r2SCAN run on cubic RhPtCuGa (#216) finished: DOS at EF with SOC = 0.33 per eV per atom
r2SCAN run on tetragonal YPt3Sb (#107) finished: DOS at EF with SOC = 0.39 per eV per atom
r2SCAN run on tetragonal Sr3HfRuO7 (#107) finished: DOS at EF with SOC = 0.20 per eV per atom